Within DD-RSH-CAM, F_O in CaP4O11 (space group Cmce) (at (0, 0.13, 0.4), Wyckoff 8f) is found to have a (+1/-1) defect level above the top of the valence band of 6.95 eV and a (+1/-1) defect level below the bottom of the conduction band of 3.87 eV.
Within DFT-HSE06, F_i in SmOF (space group R-3m) (remark: 4f levels left out) is found to have a (+1/-1) defect level above the top of the valence band of 1.55 eV and a (+1/-1) defect level below the bottom of the conduction band of 4.69 eV.
Se vacancy in Cd2ZnTe2Se (space group Cmc21) was studied in r2SCAN+rVV10 with HSE06 band edges, where its (+2/0) defect level above the top of the valence band equals 0.52 eV and its (+2/0) defect level below the bottom of the conduction band equals 1.23 eV.
Within DFT-HSE06, Ag_i in Ag3AsS4 (space group Pmn21) is found to have a (+1/-1) defect level above the top of the valence band of 1.36 eV and a (+1/-1) defect level below the bottom of the conduction band of 0.21 eV.
Within DD-RSH-CAM, Cr on Li's site in Li3BS3 (space group Pnma) (site 8d at 0.17 0.51 0.6) is found to have a (+2/+1) defect level above the top of the valence band of 0.69 eV, a (+2/+1) defect level below the bottom of the conduction band of 4.77 eV, a (+1/0) defect level above the top of the valence band of 3.33 eV, a (+1/0) defect level below the bottom of the conduction band of 2.13 eV, a (0/-1) defect level above the top of the valence band of 4.95 eV and a (0/-1) defect level below the bottom of the conduction band of 0.50 eV.
N_O in LiNbO3-type ZnGeO3 (space group R3c) was studied in r2SCAN with HSE06 band edges, where its (0/-1) defect level above the top of the valence band equals 2.24 eV and its (0/-1) defect level below the bottom of the conduction band equals 1.44 eV.
Within DD-RSH-CAM, H_i in scheelite-type ScVO4 is found to have a (+1/0) defect level above the top of the valence band of 2.35 eV and a (+1/0) defect level below the bottom of the conduction band of 2.56 eV.
Cl_S in CoSbS (space group Pbca) was studied in r2SCAN with HSE06 band edges (remark: further charges may be stable), where its (+1/0) defect level above the top of the valence band equals 0.99 eV and its (+1/0) defect level below the bottom of the conduction band equals 0.01 eV.
Ca_La in La2(SeO3)3 (space group Pnma) was studied in r2SCAN with HSE06 band edges, where its (0/-1) defect level above the top of the valence band equals 1.05 eV and its (0/-1) defect level below the bottom of the conduction band equals 4.00 eV.
Within r2SCAN with HSE06 band edges, O vacancy in La2Zr2O7 (space group Fd-3m) (site 48f at 0.42 0.12 0.12) (remark: further charges may be stable) is found to have a (+2/+1) defect level above the top of the valence band of 3.69 eV, a (+2/+1) defect level below the bottom of the conduction band of 1.91 eV, a (+1/0) defect level above the top of the valence band of 4.28 eV, a (+1/0) defect level below the bottom of the conduction band of 1.33 eV, a (0/-1) defect level above the top of the valence band of 4.53 eV and a (0/-1) defect level below the bottom of the conduction band of 1.08 eV.
Cl_Se in Ga2SbSe4 (space group P4/nnc) was studied in r2SCAN+rVV10 with HSE06 band edges, where its (+1/-1) defect level above the top of the valence band equals 1.78 eV and its (+1/-1) defect level below the bottom of the conduction band equals 0.70 eV.
Within DFT-HSE06, the S_As–V_Ga complex in CuAu-I ordered InGaAs2 (space group P-4m2) (compositionally ordered alloy) is found to have a (-1/-2) defect level above the top of the valence band of 0.36 eV and a (-1/-2) defect level below the bottom of the conduction band of 0.27 eV.
Within DD-RSH-CAM, S vacancy in GeS2 (space group I-42d) is found to have a (+2/0) defect level above the top of the valence band of 1.31 eV, a (+2/0) defect level below the bottom of the conduction band of 3.12 eV, a (0/-1) defect level above the top of the valence band of 2.86 eV, a (0/-1) defect level below the bottom of the conduction band of 1.57 eV, a (-1/-2) defect level above the top of the valence band of 3.00 eV and a (-1/-2) defect level below the bottom of the conduction band of 1.42 eV.
H_i in cobalt arsenide CoAs2 (space group P21/c) was studied in r2SCAN with HSE06 band edges, where its (+1/0) defect level above the top of the valence band equals 0.27 eV and its (+1/0) defect level below the bottom of the conduction band equals 0.01 eV.
Within r2SCAN with HSE06 band edges, Al on Ge's site in wurtzite-stannite Cu2ZnGeS4 (space group Pmn21) is found to have a (0/-1) defect level above the top of the valence band of 0.09 eV and a (0/-1) defect level below the bottom of the conduction band of 1.68 eV.
Within DFT-HSE06, N on O's site in Sr2Sc2(B2O5)(BO3)2 (space group P-1) (site 1a at 0 0 0) (remark: further charges may be stable) is found to have a (0/-1) defect level above the top of the valence band of 2.54 eV and a (0/-1) defect level below the bottom of the conduction band of 3.93 eV.
Within DFT-r2SCAN, Al on Si's site next to B on Si's site in HfSiO4 (space group I41/amd) (remark: Al_Si–B_Si can rearrange into a lower defect) is found to have a (0/-1) defect level above the top of the valence band of 0.21 eV and a (-1/-2) defect level above the top of the valence band of 0.79 eV.
Tb_Ba in barium terbium sulfide BaTb2S4 (space group Pnma) was studied in r2SCAN+rVV10 with HSE06 band edges (remark: 4f levels left out), where its (+1/0) defect level above the top of the valence band equals 2.55 eV and its (+1/0) defect level below the bottom of the conduction band equals 0.03 eV.
C_As in chalcopyrite BeSiAs2 (space group I-42d) was studied in DFT-HSE06, where its (0/-1) defect level above the top of the valence band equals 0.06 eV and its (0/-1) defect level below the bottom of the conduction band equals 1.60 eV.
Within DFT-HSE06, La_Ba in Ba3Bi2(PO4)4 (space group C2/c) (crystallographic site 4e, x/a = 0, y/b = 0.05, z/c = 0.25) is found to have a (+1/-1) defect level above the top of the valence band of 4.10 eV and a (+1/-1) defect level below the bottom of the conduction band of 1.43 eV.
Within DFT-HSE06, La on Ba's site in BaNdGaO4 (space group P212121) (remark: 4f levels left out) is found to have a (+1/-1) defect level above the top of the valence band of 4.45 eV and a (+1/-1) defect level below the bottom of the conduction band of 1.03 eV.
Zn_Li in hexagonal Li3P (space group P63/mmc) (2b position, fractional coordinates 0, 0, 0.25) was studied in r2SCAN with HSE06 band edges, where its (+1/0) defect level above the top of the valence band equals 1.27 eV and its (+1/0) defect level below the bottom of the conduction band equals 0.04 eV.
Within DFT-HSE06, Ta_i in M-type LuTaO4 (space group C2/c) is found to have a (+5/+3) defect level above the top of the valence band of 3.16 eV, a (+5/+3) defect level below the bottom of the conduction band of 2.56 eV, a (+3/+2) defect level above the top of the valence band of 3.59 eV, a (+3/+2) defect level below the bottom of the conduction band of 2.13 eV, a (+2/+1) defect level above the top of the valence band of 3.63 eV and a (+2/+1) defect level below the bottom of the conduction band of 2.09 eV.
Within DD-RSH-CAM, S on O's site in beta-B2O3 (space group Cmc21) (site 4a at 0 0.25 0.93) is found to have a (-2/-4) defect level above the top of the valence band of 10.15 eV and a (-2/-4) defect level below the bottom of the conduction band of 2.81 eV.